DFT results

crystal & space group & method & result \\
\hline
monoclinic Ga2Ag2SSe3 & No. 5 & GGA-PBEsol & cell volume V 373.0 Å³; number of formula units Z 2 \\
α-Nb2C & No. 62 & r2SCAN+rVV10 & unit-cell volume 167.9 Å³; number of atoms in the cell 12 \\
NbPd6Sb & P4/mmm & PET-OMAD-S (machine-learned potential) & unit cell volume (8 atoms) 123.8 Å³; volume per atom 15.47 Å³ \\
tetragonal ZnPd4V & No. 123 & r²SCAN & unit cell volume 86.58 Å³; number of atoms in the cell 6 \\
hexagonal AgK5S3 & No. 189 & DFT-LDA & unit cell volume (Z = 1) 270.7 Å³ \\
tetragonal NiLi2H2 & No. 139 & r²SCAN & volume of the unit cell (Z = 2) 84.50 Å³ \\
orthorhombic Ir2Rh & No. 71 & r²SCAN & conventional cell volume (6 atoms) 84.12 Å³ \\
monoclinic SnSeS & No. 7 & r2SCAN+D3(BJ) & volume of the conventional unit cell 353.5 Å³; number of atoms in the cell 12 \\
rock-salt MnO & No. 225 & B3LYP & volume of the conventional unit cell 89.12 Å³; number of formula units Z 4 \\
Na2Te & Fm-3m & PET-OMAD-S (machine-learned potential) & conventional cell volume (Z = 4) 381.6 Å³ \\
triclinic SnZn4GeSi2As8 & No. 1 & r²SCAN & volume of the unit cell (16 atoms) 365.7 Å³ \\
rock-salt KI & - & SCAN & cell volume (8 atoms) 350.7 Å³ \\